ordered Ba$_2$NI$_{0.5}$Cl$_{0.5}$ (R$\bar{3}$m) by r²SCAN+rVV10 → modulus of the iodine nuclear quadrupole coupling e²Qq/h 244 MHz, highest I NQR frequency 73.3 MHz, electric field gradient V$_{zz}$ at Cl 0.89 ×10²¹ V/m², quadrupole asymmetry parameter for chlorine 0.00, modulus of the chlorine nuclear quadrupole coupling e²Qq/h 1.75 MHz, highest Cl NQR frequency 0.874 MHz
TiMnSn (P63/mmc), 119Sn Mössbauer spectrum by r2SCAN → Sn Mössbauer shift δ (w.r.t. CaSnO$_3$ or SnO$_2$) 1.58 mm/s, ΔE$_Q$(Sn) -0.90 mm/s, electric field gradient V$_{zz}$ at Sn 10.8 ×10²¹ V/m², quadrupole asymmetry parameter for tin 0.00
ordered BaTe$_{0.5}$Se$_{0.5}$ (Pmmn) by HSE06 → calculated E$_g$^dir 2.41 eV, calculated band gap in the presence of spin-orbit coupling 2.15 eV, calculated direct band gap with SOC 2.17 eV
Ag$_3$Ga$_2$Al$_6$ (R$\bar{3}$m) by r2SCAN → spectral width of the hyperbolic regime 0.00 eV, ⟨ε$_2$^inter⟩ (800–2500 nm) 94